{"compound": "KNbB2O6", "space_group": "Pmn21", "method": "HSE", "unit cell volume (20 atoms) [Å³]": 275.2}
{"compound": "Mo-Rh-Al compound Mo2RhAl", "space_group": "P4/mmm", "method": "r²SCAN", "unit cell volume (Z = 1) [Å³]": 59.08}
{"compound": "Li-Cd-Au-Sn compound LiCdAuSn", "space_group": "F-43m", "method": "r²SCAN", "unit cell volume (16 atoms) [Å³]": 307.4}
{"compound": "FHO2Po", "space_group": "P212121", "method": "r2SCAN+rVV10", "unit cell volume [Å³]": 228.0, "number of formula units Z": 4, "volume per atom [Å³]": 11.40}
{"compound": "europium samarium platinum antimonide (Eu2SmPt7Sb4)", "space_group": "C2/m", "method": "PBE+U", "unit cell volume (28 atoms) [Å³]": 613.5, "volume per atom [Å³]": 21.91}
{"compound": "Pt-Cd-In compound PtCdIn", "space_group": "P4/nmm", "method": "HSE", "unit cell volume [Å³]": 131.7, "number of formula units Z": 2}
{"compound": "AlAs3Ga3Sb", "space_group": "Cm", "method": "MACE-MPA-0 (machine-learned potential)", "unit cell volume [Å³]": 400.4, "number of formula units Z": 2}
{"compound": "Ca3Al2O6 (tricalcium aluminate)", "space_group": "I4/mmm", "method": "MACE-MPA-0 (machine-learned potential)", "unit cell volume [Å³]": 261.0, "number of formula units Z": 2}
{"compound": "GaBAl6P8", "space_group": "P1", "method": "LDA", "unit cell volume [Å³]": 301.3, "number of formula units Z": 1}
{"compound": "MgTaPd6", "space_group": "P4/mmm", "method": "BLYP", "unit cell volume [Å³]": 131.7, "number of atoms in the cell": 8}
{"compound": "BaBi2Nb2O9 (barium bismuth niobate)", "space_group": "I4/mmm", "method": "r2SCAN+D3(BJ)", "unit cell volume [Å³]": 379.2, "number of atoms in the cell": 28}
{"compound": "Zr-Ru compound Zr5Ru", "space_group": "Cmmm", "method": "HSE", "unit cell volume [Å³]": 255.2, "number of formula units Z": 2, "volume per atom [Å³]": 21.27}
{"compound": "Ge5Se6", "space_group": "R-3m", "method": "r2SCAN+D4", "unit cell volume (hexagonal axes) [Å³]": 744.8, "number of formula units Z": 3}
{"compound": "TlLaS2", "space_group": "R-3m", "method": "r2SCAN+rVV10", "unit cell volume (hexagonal axes, Z = 3) [Å³]": 346.1}
{"compound": "Ti-Ir compound Ti2Ir", "space_group": "I4/mmm", "method": "HSE", "unit cell volume [Å³]": 90.57, "number of formula units Z": 2, "volume per atom [Å³]": 15.10}
{"compound": "Al3CoIrNiZr3", "space_group": "P-6", "method": "SevenNet-0 (machine-learned potential)", "unit cell volume [Å³]": 149.5, "number of formula units Z": 1}